SnZn$_{3}$Ir$_{2}$Ca$_{2}$ (space group Cm, #8) was studied in r²SCAN, where its imaginary part of the dielectric constant due to interband transitions at 0.5 eV equals 79, its imaginary part of the dielectric constant due to interband transitions at 0.75 eV equals 44, its imaginary part of the dielectric constant due to interband transitions at 1 eV equals 30, its imaginary part of the dielectric constant due to interband transitions at 1.25 eV equals 24, its imaginary part of the dielectric constant due to interband transitions at 1.5 eV equals 24 and its imaginary part of the dielectric constant due to interband transitions at 2 eV equals 15.

Within r²SCAN, GaZn$_{2}$Au (space group P2$_{1}$/m, #11) is found to have an imaginary part of the dielectric constant due to interband transitions at 3 eV of 13 and an imaginary part of the dielectric constant due to interband transitions at 5 eV of 3.5.

Within r²SCAN, SnRh$_{4}$Sb$_{3}$ (space group Pm, #6) is found to have an imaginary part of the dielectric constant due to interband transitions at 3 eV of 15 and an imaginary part of the dielectric constant due to interband transitions at 5 eV of 13.

Within r²SCAN, Ga$_{7}$Zn$_{5}$La (space group Imm2, #44) is found to have an imaginary part of the dielectric constant due to interband transitions at 0.5 eV of 203, an imaginary part of the dielectric constant due to interband transitions at 0.75 eV of 114, an imaginary part of the dielectric constant due to interband transitions at 1 eV of 83, an imaginary part of the dielectric constant due to interband transitions at 1.25 eV of 70, an imaginary part of the dielectric constant due to interband transitions at 1.5 eV of 47 and an imaginary part of the dielectric constant due to interband transitions at 2 eV of 28.

Y$_{3}$La$_{2}$S$_{4}$ (space group C2/m, #12) was studied in r²SCAN, where its imaginary part of the dielectric constant due to interband transitions at 3 eV equals 4.2 and its imaginary part of the dielectric constant due to interband transitions at 5 eV equals 3.6.

Al$_{8}$RhCo$_{2}$ (space group Immm, #71) was studied in r²SCAN, where its imaginary part of the dielectric constant due to interband transitions at 3 eV equals 19 and its imaginary part of the dielectric constant due to interband transitions at 5 eV equals 15.

Zn$_{5}$Rh$_{4}$Ge (space group C2/m, #12) was studied in r²SCAN, where its imaginary part of the dielectric constant due to interband transitions at 0.5 eV equals 47, its imaginary part of the dielectric constant due to interband transitions at 0.75 eV equals 36, its imaginary part of the dielectric constant due to interband transitions at 1 eV equals 26, its imaginary part of the dielectric constant due to interband transitions at 1.25 eV equals 24, its imaginary part of the dielectric constant due to interband transitions at 1.5 eV equals 21 and its imaginary part of the dielectric constant due to interband transitions at 2 eV equals 17.

Within r²SCAN, Ti4InGe7 (space group I-4m2) is found to have an imaginary part of the dielectric constant due to interband transitions at 3 eV of 22 and an imaginary part of the dielectric constant due to interband transitions at 5 eV of 14.

Pd$_{2}$ThSi$_{2}$ (space group I4/mmm, #139) was studied in r²SCAN, where its imaginary part of the dielectric constant due to interband transitions at 3 eV equals 8.2 and its imaginary part of the dielectric constant due to interband transitions at 5 eV equals 9.4.

In$_{2}$Ni$_{4}$ZrSc (space group P-6m2, #187) was studied in r²SCAN, where its imaginary part of the dielectric constant due to interband transitions at 0.5 eV equals 45, its imaginary part of the dielectric constant due to interband transitions at 0.75 eV equals 32, its imaginary part of the dielectric constant due to interband transitions at 1 eV equals 30, its imaginary part of the dielectric constant due to interband transitions at 1.25 eV equals 24, its imaginary part of the dielectric constant due to interband transitions at 1.5 eV equals 17 and its imaginary part of the dielectric constant due to interband transitions at 2 eV equals 11.

Within r²SCAN, Ni$_{2}$Ti$_{5}$Ge (space group I4/mcm, #140) is found to have an imaginary part of the dielectric constant due to interband transitions at 0.5 eV of 77, an imaginary part of the dielectric constant due to interband transitions at 0.75 eV of 55, an imaginary part of the dielectric constant due to interband transitions at 1 eV of 54, an imaginary part of the dielectric constant due to interband transitions at 1.25 eV of 34, an imaginary part of the dielectric constant due to interband transitions at 1.5 eV of 22 and an imaginary part of the dielectric constant due to interband transitions at 2 eV of 19.

Sn$_{6}$AsSe$_{3}$S$_{2}$ (space group C2/m, #12) was studied in r²SCAN+rVV10, where its imaginary part of the dielectric constant due to interband transitions at 3 eV equals 18 and its imaginary part of the dielectric constant due to interband transitions at 5 eV equals 4.9.